Simulation summary

With r2SCANh, we obtain for double perovskite Sr₂CaMoO₆ a unit-cell volume (20 atoms) of 274.2 Å³.
With r²SCAN, we obtain for cubic LiMgPtBi (F4̄3m) a unit-cell volume of 293.7 Å³ and a number of atoms in the cell of 16.
With HSE, we obtain for LaYSbBi (R3m) a unit-cell volume (hexagonal axes, 12 atoms) of 396.1 Å³.
With PBEsol+D3(BJ), we obtain for 8H-zinc(II) sulfide a unit-cell volume (Z = 8) of 298.8 Å³.
Calculations on cubic iron platinum (Pm3̄m) with DFT-LDA (remark: not the ground state) yield a unit-cell volume of 26.47 Å³ and a number of atoms in the cell of 2.
Calculations on tetragonal ordered KNa₀.₅Li₀.₅Te (P4̄m2) with r²SCAN yield a unit-cell volume (6 atoms) of 196.5 Å³.
With GGA-PBEsol, we obtain for monoclinic ordered Ta₁.₅Nb₀.₅Se₅ (Pm) a unit-cell volume of 433.6 Å³ and a number of atoms in the cell of 14.
Calculations on hexagonal Ti₃Pb (P6₃/mmc) with GAM yield a unit-cell volume (Z = 2) of 150.4 Å³.
With PET-MAD-S 1.6 (machine-learned potential), we obtain for trigonal HfSiC₂ (P3m1) a unit-cell volume of 209.7 Å³, a number of formula units Z of 4 and a volume per atom of 13.11 Å³.
Calculations on cubic TiCoP (F4̄3m) with PET-OMat-S (machine-learned potential) yield a unit-cell volume (12 atoms) of 161.5 Å³ and a volume per atom of 13.46 Å³.
With DFT-LDA, we obtain for antiperovskite Ca₃SnO (Pm3̄m) a unit-cell volume of 106.0 Å³ and a number of formula units Z of 1.
With SG4, we obtain for orthorhombic Li₂SnSe₃ (Imm2) a unit-cell volume of 300.8 Å³ and a number of atoms in the cell of 12.
Calculations on NaN3 (R-3m) with r²SCAN yield a unit-cell volume (hexagonal axes, 12 atoms) of 170.2 Å³.
Calculations on Ba3CdPu2O9 (P-3m1) with r²SCAN yield a unit-cell volume of 243.8 Å³ and a number of atoms in the cell of 15.
With r²SCAN, we obtain for tetragonal PdCu₄Ga₄ (I4/mmm) a unit-cell volume (18 atoms) of 242.8 Å³ and a volume per atom of 13.49 Å³.
Calculations on MgMn2O4 (I41/amd) with r²SCAN yield a unit-cell volume of 303.8 Å³, a number of atoms in the cell of 28 and a volume per atom of 10.85 Å³.
With r²SCAN, we obtain for cubic RhPo₂ (Pa3̄) a unit-cell volume (Z = 4) of 307.4 Å³ and a volume per atom of 25.62 Å³.
Calculations on trigonal LiHfS₂ (P3̄m1) with r2SCAN+rVV10 yield a unit-cell volume (4 atoms) of 68.36 Å³ and a volume per atom of 17.09 Å³.
Calculations on cubic Au₃Ge (Fm3̄m) with PET-OMAD-S (machine-learned potential) yield a unit-cell volume of 278.5 Å³ and a number of atoms in the cell of 16.
With r²SCAN, we obtain for rhombohedral Y₂Pt₆P (R3̄m) a unit-cell volume (hexagonal axes) of 470.1 Å³ and a number of formula units Z of 3.
Calculations on rhombohedral NaRb₂Ag₃BiSb (R3m) with r²SCAN yield a unit-cell volume (hexagonal axes) of 828.8 Å³ and a number of formula units Z of 3.
Calculations on V2TaCrC4 (C2/m) with GGA-PBEsol yield a unit-cell volume (16 atoms) of 148.9 Å³.
Calculations on hexagonal lead monoxide (P6₃/mmc) with optB88-vdW yield a unit-cell volume (4 atoms) of 73.93 Å³ and a volume per atom of 18.48 Å³.
Calculations on Be2Si2AsP3 (Pm) with SevenNet-l3i5 (machine-learned potential) yield a unit-cell volume of 139.0 Å³, a number of formula units Z of 1 and a volume per atom of 17.38 Å³.
Calculations on orthorhombic scandium niobate (Cmmm) with GGA-PBE yield a unit-cell volume of 144.6 Å³ and a number of atoms in the cell of 12.
With r²SCAN, we obtain for tetragonal YSc₂Zn₂ (P4/mbm) a unit-cell volume of 217.4 Å³, a number of atoms in the cell of 10 and a volume per atom of 21.74 Å³.
With r²SCAN, we obtain for Ti4Nb4Sn3 (I4/mmm) a unit-cell volume of 405.5 Å³ and a number of atoms in the cell of 22.
With r²SCAN, we obtain for CaNdAlO4 (I4mm) a unit-cell volume of 164.4 Å³ and a number of atoms in the cell of 14.
With PET-MAD (a learned potential that was trained on r2SCAN), at its own relaxed structure and not DFT's, we obtain for Pd2Al (Pnma) a unit-cell volume of 172.2 Å³ and a number of formula units Z of 4.
Calculations on tetragonal Rb₂CoPdCl₆ (P4/mmm) with r2SCAN+U+rVV10 yield a unit-cell volume of 238.7 Å³, a number of formula units Z of 1 and a volume per atom of 23.87 Å³.
Calculations on hexagonal CoNb₄Se₈ (P6₃/mmc) with r²SCAN yield a unit-cell volume (26 atoms) of 531.7 Å³.
With DFT-LDA, we obtain for MnTe2 (Pa-3) (remark: doubtful) a unit-cell volume (Z = 4) of 240.0 Å³.